crystal & space group & method & remark & magnetic moment per formula unit [μB] \\
\hline
Ag16Ge7SiO24 & P1 & HSE & - & 0.00 \\
HfNb2Mn3 & #123 & LDA & - & 0.00 \\
LiGdO2 & #62 & r²SCAN & other calculations of this phase find no net moment & 7.0 \\
Ba2Zn2ClF7 & #11 & r²SCAN & - & 0.00 \\
zinc arsenide & #137 & r2SCAN+rVV10 & - & 0.00 \\
Ba2CrNbS6 & Fm-3m & LDA & not the ground state & 2.93 \\
Li8Al4As & #160 & GGA-PBE & - & 0.00 \\
Hg4TeSeS2 & #121 & HSEsol & - & 0.00 \\
AgCuPtS2 & Cmc21 & r2SCAN+rVV10 & - & 0.00 \\
PbTh(PO4)2 & #119 & r²SCAN & - & 0.00 \\
Ba3FeSn2O9 & #164 & HSE & - & 4.00 \\
K2CrMnF8 & #14 & PBE+U & another spin order may be lower & 7.00 \\
MnMo(BO3)2 & #148 & r2SCAN+U & - & 3.0 \\
Cs2MgTiBr6 & #164 & GGA-PBE & another spin order may be lower & 2.0 \\
MnCoIrSi & #216 & r²SCAN & - & 5.0 \\
chromium(II) sulfide & #15 & BEEF-vdW & in its own antiferromagnetic order & 0.00 \\